Compound & Space group & Functional & Result \\
\hline
scheelite-type yttrium orthovanadate & - & BEEF-vdW & conventional cell volume (Z = 4) 293.4 Å³; volume per atom 12.22 Å³ \\
CsNa$_{2}$LiCl$_{4}$ & Cmcm & r2SCAN+rVV10 & conventional cell volume 807.4 Å³; number of formula units Z 4 \\
Cs3Tl2Sn4 & Immm & DFT (r2SCAN) & conventional cell volume (36 atoms) 1555 Å³ \\
Nb$_{2}$Te$_{4}$O$_{13}$ & Pc & DFT (r2SCAN) & conventional cell volume 568.9 Å³; number of formula units Z 2; volume per atom 14.97 Å³ \\
MgCo$_{2}$Zn$_{3}$Sn$_{2}$ & P3m1 & MACE-MPA-0 (machine-learned potential) & conventional cell volume 129.6 Å³; number of atoms in the cell 8 \\
ScPt$_{6}$Cd & P4/mmm & DFT (r2SCAN) & conventional cell volume 127.2 Å³; number of formula units Z 1; volume per atom 15.89 Å³ \\
CdIn$_{4}$I$_{4}$Br$_{2}$ & P4/mnc & HSEsol & conventional cell volume (22 atoms) 731.9 Å³ \\
Ba3La & Pmm2 & DFT (PBEsol) & conventional cell volume (4 atoms) 195.2 Å³ \\
MgPtTe & F-43m & r2SCAN+rVV10 & conventional cell volume (Z = 4) 253.8 Å³; volume per atom 21.15 Å³ \\
Hg$_{5}$SeTe$_{4}$ & R3m & PBE+D3 & conventional cell volume (hexagonal axes) 1023 Å³; number of formula units Z 3; volume per atom 34.11 Å³ \\
ordered NaBr$_{0.2}$I$_{0.8}$ & I4/mmm & PET-MAD-S 1.6 (machine-learned potential) & conventional cell volume 637.5 Å³; number of atoms in the cell 20 \\
W$_{4}$GeC & P2/c & PET-MAD-S 1.6 (machine-learned potential) & conventional cell volume (12 atoms) 184.8 Å³ \\
Zn2AsBr & P3m1 & DFT (PBEsol) & conventional cell volume 99.89 Å³; number of atoms in the cell 4 \\
MgCdZnS3 & R3m & SevenNet-0 (machine-learned potential) & conventional cell volume (hexagonal axes) 416.4 Å³; number of atoms in the cell 18 \\
Pt4Zn3Ga3 & P2/m & DFT (PBE) & conventional cell volume 167.0 Å³; number of atoms in the cell 10 \\
Rb$_{2}$MgZn$_{2}$S$_{4}$ & C2/m & DFT (PBEsol) & conventional cell volume 410.2 Å³; number of formula units Z 2 \\
WMoS$_{2}$Se$_{2}$ & P3m1 & PET-OMAD-S+D3(BJ) (machine-learned potential) & conventional cell volume 105.0 Å³; number of formula units Z 1; volume per atom 17.51 Å³ \\
Nb$_{4}$NiPt & P4mm & HISS & conventional cell volume 96.88 Å³; number of formula units Z 1 \\
Be$_{2}$HgZn$_{3}$Te$_{6}$ & P3m1 & DFT (r2SCAN) & conventional cell volume 332.1 Å³; number of atoms in the cell 12 \\
diindium pentatelluride & I4/m & hybrid DFT (HSE06) & conventional cell volume (Z = 2) 503.5 Å³; volume per atom 35.96 Å³ \\
β-NiMn & - & DFT (PBE) & conventional cell volume (2 atoms) 25.21 Å³; volume per atom 12.61 Å³ \\
Fe$_{5}$Ni & P$\bar{1}$ & DFT (r2SCAN) & conventional cell volume 69.88 Å³; number of formula units Z 1 \\
MgSiF$_{6}$·2H$_{2}$O & P$\bar{1}$ & r2SCAN+rVV10 & conventional cell volume 125.7 Å³; number of atoms in the cell 14; volume per atom 8.980 Å³ \\
LaY$_{2}$SnN & P4/mmm & DFT (r2SCAN) & conventional cell volume (Z = 1) 118.6 Å³ \\